1. PtMoN2 (P-6m2): DFT (r2SCAN) cell volume V (Z = 1) 46.28 Å³, volume per atom 11.57 Å³
2. monoclinic Hf1 N6 Zr5 (C2/m): PET-OMAD-S (machine-learned potential) cell volume V 281.0 Å³, number of formula units Z 2
3. Zr3Te2 (I4/mmm): r2SCAN+rVV10 cell volume 256.1 Å³, number of atoms in the cell 10
4. orthorhombic Ga2 Mo1 (Fddd): r2SCAN+rVV10 unit cell volume 360.5 Å³, number of atoms in the cell 24
5. tetragonal Ga2 Ge1 Zr1 (I-4m2): DFT (r2SCAN) volume of the conventional unit cell (8 atoms) 138.0 Å³
6. RaSrI4 (P4/mmm): r2SCAN+rVV10 unit cell volume (6 atoms) 275.8 Å³
7. GaBP2 (P3m1): DFT-PBEsol cell volume (4 atoms) 62.24 Å³
8. LaYbH2O4 (Pm): r2SCAN+rVV10 unit-cell volume 92.83 Å³, number of atoms in the cell 8, volume per atom 11.60 Å³
9. orthorhombic Al1 Ga1 In1 P3 (Imm2): PET-OMAD-S (machine-learned potential) conventional cell volume 262.7 Å³, number of atoms in the cell 12
10. trigonal ordered Rb0.5K0.5ZnAs (P-3m1): DFT (LDA) volume of the unit cell 154.3 Å³, number of atoms in the cell 6
11. Sn4S5Se3 (Pm): PET-OMAD-S+D3(BJ) (machine-learned potential) unit cell volume 265.3 Å³, number of formula units Z 1
12. monoclinic C2 Hf2 Ta1 (C2/c): DFT (r2SCAN) cell volume 285.2 Å³, number of atoms in the cell 20
13. tetragonal Ag3 Cu1 (P4/nmm): EAM (force field) unit cell volume (Z = 2) 125.9 Å³, volume per atom 15.73 Å³
14. monoclinic Cu2 La8 Mg1 (C2/m): DFT (r2SCAN) volume of the unit cell 691.0 Å³, number of formula units Z 2
15. orthorhombic ordered Hf0.75Zr0.25C (Pmmm): PET-OMAD-S (machine-learned potential) conventional cell volume (8 atoms) 98.92 Å³
16. Fe3As (Pm-3m): MACE-MPA-0 (machine-learned potential) unit cell volume (4 atoms) 48.60 Å³, volume per atom 12.15 Å³
17. cubic Ca1 Cs4 F12 Mn3 (Im-3m): r2SCAN+U cell volume (40 atoms) 670.8 Å³
18. BaCaF4 (P4/mmm): PET-MAD-S 1.6 (machine-learned potential) cell volume V 98.88 Å³, number of formula units Z 1
19. monoclinic ordered Cd0.5Zn0.5Se (Cm): BEEF-vdW unit cell volume 434.0 Å³, number of atoms in the cell 16, volume per atom 27.12 Å³
20. triclinic Ag4 S1 Se3 Sn2 Te2 (P1): r2SCAN0 conventional cell volume 347.7 Å³, number of formula units Z 1, volume per atom 28.98 Å³
21. hexagonal Pd3 V1 (P63/mmc): DFT-PBEsol unit cell volume 112.5 Å³, number of atoms in the cell 8
22. CdTiO3 (Pna21): DFT (r2SCAN) conventional cell volume 220.8 Å³, number of atoms in the cell 20, volume per atom 11.04 Å³
23. orthorhombic Bi1 Cl1 O2 Pb1 (Cmcm): DFT (LDA) unit-cell volume 368.6 Å³, number of formula units Z 4
24. cubic thorium oxysulfide (ThOS) (P213): r2SCAN+rVV10 conventional cell volume 241.7 Å³, number of atoms in the cell 12, volume per atom 20.14 Å³